Simulation summary

Compound, Space group, Case, Method, Remark, Result
RbAgH2Br4, "I222, No. 23", -, r2SCAN+rVV10, -, hole eff. mass (a direction) 2.5 m0; hole eff. mass (b direction) 3.9 m0; c-axis hole effective mass 4.7 m0
Ir-Pt-Sn compound IrPt2Sn4, "R-3m, No. 166", -, r²SCAN, -, spectral position of the reflectivity minimum 580 nm; reflectance at the dip 47 %
Hf-Cr compound HfCr2, "Fd-3m, No. 227", -, r²SCAN, -, position of the strongest Raman peak 138 cm-1
4H-AlN, P63mc, at 600 K, r²SCAN, -, "lattice thermal conductivity (κl) along [100] 100 W/(m·K); κL,b 100 W/(m·K); c-axis phonon thermal conductivity kph 79 W/(m·K)"
amorphous B39Zn39Si22 oxide, -, -, r2SCAN+rVV10, a learned potential made the glass, mass density ρm 3.307 g/cc; E 56.488 GPa; mean cation coordination number 3.772; mean nearest-neighbour bond distance 1.700 angstrom; per-atom formation energy -2.328 eV per atom
half-Heusler TiPtGe, -, +2% strain applied along the [001] axis, GLLB-SC, -, calculated Eg^dir 2.253 eV
Li2Ba2SrCaSi2N6, "C2/c, No. 15", -, "r2SCAN+U ΔSCF, scaled to measurement", -, "estimated E_abs (Ce³⁺, lowest 4f→5d) 1.49 eV"
Cu-Au compound Cu3Au8, "C2/m, No. 12", -, r²SCAN, -, "Drude plasma energy ħΩ_p 7.73 eV; vF,rms 11.6 ×10⁵ m/s; ρ0 × λ 9.77 ×10⁻¹⁶ Ω m²; ωp,min 7.15 eV; largest principal plasma frequency 8.05 eV; resistivity scaling figure of merit ρλ for the best axis 8.95 ×10⁻¹⁶ Ω m²"
potassium lithium lutetium chloride (K2LiLuCl6), "Fm-3m, No. 225", -, r2SCAN+rVV10, -, convex hull distance ΔE_hull 22 meV/atom; crystal binding energy relative to isolated atoms 4.01 eV per atom; mass per unit volume 3.06 g/cc
Pb4CdS5, I4/m, -, PBEsol, -, lowest zone-center optical phonon frequency (negative if imaginary) -37.58 cm-1
Ti-Au-Ag compound TiAuAg2, "I4/mmm, No. 139", -, HSE06, doubtful: it relaxed to a cell whose proportions differ from the given one's by over 8%, net magnetic moment μ 0.44 μB per atom
Sc3NiCu2, Cmmm, -3% biaxial strain in the (001) plane, PBEsol, -, lowest zone-center optical phonon frequency (negative if imaginary) 59.03 cm-1
thallium zirconium selenide (Tl2ZrSe3), "P21/m, No. 11", -, r2SCAN+rVV10 shifted to the HSE06 gap, -, zero-frequency electronic refractive index 3.17; high-frequency dielectric constant ε∞ 10.1; refractive index n (λ = 589 nm) 3.83; optical anisotropy Δn in the long-wavelength limit 0.132; double refraction for 589 nm light 0.509; direct-transition absorption onset at α = 1 × 10⁴ cm⁻¹ 1.33 eV
GaAl3As4, P-43m, -, r²SCAN, -, cv at 298 K 0.395 J/(g K)
La-Pd-In compound LaPdIn3, "I4mm, No. 107", -, MACE-MPA-0 (machine-learned potential), -, elastic constant C44 23.85 GPa; Voigt-Reuss-Hill Poisson ratio ν_VRH 0.378; longitudinal sound speed in the polycrystalline material 3.317 km/s; S-wave velocity of the polycrystalline material 1.468 km/s; Debye temperature ΘD from the average sound velocity 167.9 K
alpha-Al2O3, "R-3c, No. 167", copper–nitrogen complex (Cu_{i}–N_{O}), HSE06, N_O–Cu_i(+5) may not be converged; shallow levels aren't counted, most positive stable charge state 5 e
La-Co-Ru compound LaCo2Ru, "R-3m, No. 166", -, r²SCAN, -, R at λ = 450 nm 59 %; R at λ = 550 nm 59 %; R at λ = 633 nm 58 %; R at λ = 650 nm 58 %
C16H8F4I2N4, "P-1, No. 2", -, r2SCAN+rVV10, -, C 2p orbital occupancy per atom 2.6; band center ε_2p − E_VBM of occupied C states -5.43 eV; H 1s orbital occupancy per atom 0.7; band center ε_1s − E_VBM of occupied H states -6.25 eV; N 2p orbital occupancy per atom 3.4; band center ε_2p − E_VBM of occupied N states -4.37 eV
Nb5Te, Cmmm, -, r²SCAN, elastically unstable, second-order elastic constant C11 252 GPa; second-order elastic constant C12 132 GPa; second-order elastic constant C13 112 GPa; second-order elastic constant C22 263 GPa; second-order elastic constant C23 136 GPa; second-order elastic constant C33 258 GPa
ZrSeS/SnS2 bilayer, -, -, r2SCAN+rVV10 with HSE06 band edges, -, CBO (ZrSeS relative to SnS2) 0.050 eV
Ba3SrSb2, Immm, -, r2SCAN+rVV10, -, bulk modulus 28 GPa
titanium nickel antimonide (TiNi5Sb), "P4/mmm, No. 123", -, PET-OMat-S (machine-learned potential), -, average volume per atom 13.5 Å^3/atom
Y-Mg-Co compound YMg3Co, "P21/m, No. 11", -, r²SCAN, -, rigidity modulus 17.8 GPa; E 47.3 GPa; Poisson's coefficient ν 0.33; mass per unit volume 3.42 g/cc; B 44.9 GPa; universal anisotropy 5.0
KClF2, "C2/m, No. 12", -, PET-MAD-S 1.6+D3(BJ) (machine-learned potential), doubtful: it relaxed to a cell whose proportions differ from the given one's by over 8%, bulk modulus 20 GPa
ScFePH, P4/nmm, -, r²SCAN, -, interband ε2 averaged over 800–2500 nm 30
magnesium lanthanum gold phosphide (MgLaAuP2), "P3m1, No. 156", -, LDA, -, lowest zone-center optical phonon frequency (negative if imaginary) 75.04 cm-1
Sr-Pd-Bi compound Sr2Pd3Bi, "R-3m, No. 166", -, r²SCAN, -, ρλ figure of merit along the worst transport axis 25.6 ×10⁻¹⁶ Ω m²
Sr-Ag-Zn compound SrAgZn2, "Pmn21, No. 31", -, r²SCAN, -, rigidity modulus 19.6 GPa; E 51.4 GPa; Poisson's coefficient ν 0.31; mass per unit volume 5.88 g/cc; B 43.5 GPa; universal anisotropy 0.58
strontium calcium telluride (SrCaTe2), "P4/mmm, No. 123", -, PBEsol, -, formation energy -1.69 eV per atom
rubidium zirconium fluoride (Rb2ZrF6), "Cmcm, No. 63", -, r²SCAN, -, Zr NQCC (absolute value) 38.5 MHz; highest ν_NQR(Zr) 10.5 MHz
mercury cadmium oxide (HgCd2O3), "R-3m, No. 166", "mercury antisite on the cadmium site, assuming phase equilibrium with the bulk decomposition products", r2SCAN with HSE06 band edges, -, "defect formation energy ΔHD,q (q = 0, EF = EV) 0.56 eV"
LiUBrF4, "C2/m, No. 12", -, r2SCAN+U, -, calculated direct gap Eg^dir 1.72 eV; calculated band-gap energy (incl. SOC) 1.62 eV